* Ga2Mn2Y2B in C2/m, no. 12: PET-OMat-S (machine-learned potential) unit-cell volume 243.0 Å³, number of formula units Z 2, volume per atom 17.36 Å³
* MnSr6N5 in P63/mcm, no. 193: DFT (r2SCAN) unit cell volume (Z = 2) 494.6 Å³
* CdSn4Se5 in I4/m: LAK unit-cell volume 591.3 Å³, number of atoms in the cell 20
* silver niobate (AgNbO3) in Cmcm, no. 63: MACE-MPA-0 (machine-learned potential) unit cell volume (40 atoms) 505.5 Å³, volume per atom 12.64 Å³
* Ti2SnO4 in P21: r2SCAN+U+rVV10 cell volume V (70 atoms) 914.9 Å³
* tin dioxide (SnO2) in P42/nmc, no. 137: DFT (LDA) unit cell volume 67.56 Å³, number of atoms in the cell 6
* B2NP in R3m, no. 160: DFT (r2SCAN) unit cell volume (hexagonal axes, 12 atoms) 105.6 Å³
* BaPbZrHfO6 in P4mm: SevenNet-0 (machine-learned potential) volume of the unit cell (Z = 1) 149.7 Å³
* VTa3Hf2C6 in P3m1, no. 156: DFT (PBEsol) unit cell volume 131.7 Å³, number of atoms in the cell 12
* SnBa2S3F2 in Pnma, no. 62: DFT (r2SCAN) volume of the conventional unit cell 769.3 Å³, number of formula units Z 4
* Al4PBiSb2 in P-4m2, no. 115: r2SCAN-L volume of the unit cell (Z = 1) 219.4 Å³
* CoW3P6O24 in R3, no. 146: r2SCAN+U unit-cell volume (hexagonal axes) 1396 Å³, number of formula units Z 3
* ordered CoGe0.5Si0.5 in P4/mmm, no. 123: DFT (LDA) conventional cell volume (4 atoms) 43.94 Å³
* Ga3AsSb2 in Cm, no. 8: BEEF-vdW volume of the unit cell 279.0 Å³, number of formula units Z 2
* PbGeTeO6 in P312, no. 149: r2SCAN+rVV10 cell volume V 122.0 Å³, number of atoms in the cell 9
* ZnIn5 in C2/m, no. 12: HSE12s (remark: doubtful: it relaxed to a cell whose proportions differ from the given one's by over 8%) unit-cell volume 300.8 Å³, number of formula units Z 2, volume per atom 25.07 Å³
* Mn3HgSTe3 in Amm2, no. 38: DFT (r2SCAN) (remark: not the ground state) unit cell volume 486.6 Å³, number of atoms in the cell 16
* Pd3CoV3TiSi4 in Pm, no. 6: DFT (PBEsol) cell volume 160.1 Å³, number of formula units Z 1
* PtYGe in P63mc, no. 186: MACE-MPA-0 (machine-learned potential) cell volume 120.8 Å³, number of formula units Z 2
* ScCaNaF6 in P3, no. 143: hybrid DFT (HSE06) unit cell volume 102.1 Å³, number of atoms in the cell 9
* Nb4Hf in C2/m, no. 12: vdW-DF3-opt2 cell volume 184.7 Å³, number of formula units Z 2
* WTiO5 in Amm2, no. 38: DFT (r2SCAN) volume of the unit cell 180.7 Å³, number of formula units Z 2
* fcc nickel: DFT (PBEsol) unit-cell volume 41.51 Å³, number of atoms in the cell 4
* ordered Mg0.25Cd0.25Zn0.5O in Pm, no. 6: DFT (PBEsol) conventional cell volume (8 atoms) 103.0 Å³
* Hf2SrBaO6 in P4/mmm, no. 123: DFT (LDA) cell volume 136.5 Å³, number of formula units Z 1, volume per atom 13.65 Å³
* CdHg4SeTe4 in R3m, no. 160: PET-OMAD-S (machine-learned potential) cell volume V (hexagonal axes) 1002 Å³, number of formula units Z 3
* CdGe2I6 in R-3, no. 148: r2SCAN+rVV10 unit cell volume (hexagonal axes, Z = 3) 963.6 Å³
* BiCa8Sb3O2 in Amm2, no. 38: SevenNet-0 (machine-learned potential) unit cell volume (Z = 2) 735.9 Å³, volume per atom 26.28 Å³
* AlPdLa in P-62m, no. 189: DFT (r2SCAN) unit cell volume (9 atoms) 198.3 Å³
* Lu2SrS4 in Pnma, no. 62: r2SCAN+rVV10 unit cell volume (28 atoms) 647.9 Å³
* ZrAl in P4/mmm: DFT (PBEsol) unit cell volume (Z = 1) 37.58 Å³
* BaRhSn in P213: DFT (r2SCAN) volume of the conventional unit cell 359.5 Å³, number of formula units Z 4